DFT results

Calculations on triclinic HfZr$_{3}$O$_{8}$ [#2] with HSE06 yield a computed lowest direct bandgap of 5.35 eV. With r2SCAN, we obtain for monoclinic Na$_{2}$CaNpO$_{4}$ [#10] a computed lowest direct bandgap of 1.18 eV and a computed E$_{g}$ (with SOC) of 1.07 eV. Calculations on orthorhombic rubidium lead bromide [#63] with HSE06 yield a computed lowest direct bandgap of 3.64 eV. Calculations on rhombohedral Na$_{5}$Ce$_{3}$O$_{8}$ [#166] with HSE06 yield a computed lowest direct bandgap of 0.33 eV. Calculations on MoTe [P63/m] with HSE06 yield a computed lowest direct bandgap of 0.38 eV and a computed E$_{g}$ (with SOC) of 0.30 eV. Calculations on SnTa2MoSe3S3 [P-1] with HSE06 yield a computed lowest direct bandgap of 1.20 eV. Calculations on K2Pb(OH)6 [R-3] with r2SCAN yield a computed lowest direct bandgap of 2.81 eV and a computed E$_{g}$ (with SOC) of 2.82 eV. Calculations on CsAg2RuBr8 [P-1] with HSE06 yield a computed lowest direct bandgap of 0.44 eV. Calculations on monoclinic Ba$_{2}$YUS$_{6}$ [#14] with HSE06 yield a computed lowest direct bandgap of 2.64 eV. Calculations on monoclinic sodium triborate [#14] with HSE06 yield a computed lowest direct bandgap of 7.03 eV. Calculations on tetragonal Pd$_{2}$MoO$_{6}$ [#136] with HSE06 yield a computed lowest direct bandgap of 1.12 eV. With HSE06, we obtain for triclinic Y$_{7}$Cu$_{3}$Te$_{12}$ [#1] a computed lowest direct bandgap of 1.79 eV and a computed E$_{g}$ (with SOC) of 0.73 eV. With HSE06, we obtain for triclinic C$_{13}$H$_{18}$N$_{2}$O$_{3}$Sn [#2] a computed lowest direct bandgap of 3.04 eV, a computed E$_{g}$ (with SOC) of 3.03 eV and a computed lowest direct bandgap including spin-orbit interaction of 3.04 eV. As measured, SrB4O7 (Pmn21) has a density of 4 g/cm³. With HSE06, we obtain for orthorhombic strontium tetraborate [#62] a computed lowest direct bandgap of 9.02 eV, a volumetric mass density of 4.00 g/cc and an energy above the convex hull of competing phases of 5 meV atom⁻¹. In experiments on As2Se3 (P21/c), the band gap is 1.8 eV. In experiments on As2Se3 (phase not stated), the smallest direct gap is 2.2 eV (single crystal, optical absorption and photoconduction). Calculations on monoclinic arsenic triselenide [#14] with HSE06 yield a computed lowest direct bandgap of 2.26 eV and a computed E$_{g}$ (with SOC) of 1.97 eV. With HSE06, we obtain for monoclinic Cs$_{2}$SrThSe$_{4}$ [#10] a computed lowest direct bandgap of 2.66 eV, a computed E$_{g}$ (with SOC) of 2.57 eV and a computed lowest direct bandgap including spin-orbit interaction of 2.57 eV.